## SrPd2Cd (R-3m)
r2SCAN results
magnetic moment: 0.00 μ_B/atom

## brandtite (Ca$_{2}$Mn(AsO$_{4}$)$_{2}$·2H$_{2}$O)
r2SCAN+U+rVV10 results
magnetic moment: 0.00 μ_B/atom

## Rb$_{2}$SiF$_{6}$ (P$\bar{3}$m1, trigonal)
r2SCAN results
magnetic moment: 0.00 μ_B/atom

## MgNi$_{3}$Si$_{7}$ (R$\bar{3}$c, rhombohedral)
PBEsol results
magnetic moment: 0.00 μ_B/atom

## LiLuSi$_{2}$O$_{6}$ (C2/c, monoclinic)
r2SCAN results
magnetic moment: 0.00 μ_B/atom

## InTeCl (Pnma, orthorhombic)
HSE06+D3 results
magnetic moment: 0.00 μ_B/atom

## K$_{2}$MgSbI (P6$_{3}$/mmc, hexagonal)
optB86b-vdW results
magnetic moment: 0.00 μ_B/atom

## LaRuSi3 (I4mm)
r2SCAN results
magnetic moment: 0.00 μ_B/atom